Computed values

M'-type lutetium tantalate / PBE / unit cell volume (12 atoms): 153.3 Å³ / volume per atom: 12.77 Å³
hexagonal CoW (space group P-6m2, #187) / PBEsol / cell volume V (2 atoms): 26.14 Å³
tetragonal Al2BaSe4 (space group P4/nbm, #125) / r2SCAN+rVV10 / unit cell volume: 398.6 Å³ / number of atoms in the cell: 14 / volume per atom: 28.47 Å³
GdMnO3 (space group Pnma) / r2SCAN+D3 / unit-cell volume (20 atoms): 229.4 Å³
CoPb2 (space group I4/mcm) / LDA / cell volume V (Z = 4): 234.9 Å³ / volume per atom: 19.57 Å³
SnSi2Ge6C (space group Cm) / MACE-MPA-0 (machine-learned potential) / unit-cell volume: 421.6 Å³ / number of atoms in the cell: 20 / volume per atom: 21.08 Å³
tetragonal N2NiTh (space group P4/mmm, #123) / r2SCAN / cell volume (Z = 1): 50.64 Å³ / volume per atom: 12.66 Å³
monoclinic HfPdSe4 (space group P2/m, #10) / rev-vdW-DF2 / cell volume V: 136.0 Å³ / number of formula units Z: 1
hexagonal AgCuO4V2 (space group P-6m2, #187) / HSE03 (remark: doubtful: it relaxed to a cell whose proportions differ from the given one's by over 8%) / volume of the unit cell (Z = 1): 95.59 Å³
BC8 silicon / PBEsol / cell volume: 288.3 Å³ / number of atoms in the cell: 16
tetragonal Ge5SSe4 (space group I4/mmm, #139) / PBEsol / unit cell volume (20 atoms): 420.9 Å³ / volume per atom: 21.05 Å³
hexagonal WO3 (space group P6/mmm) / PBE / unit cell volume (Z = 3): 181.0 Å³ / volume per atom: 15.09 Å³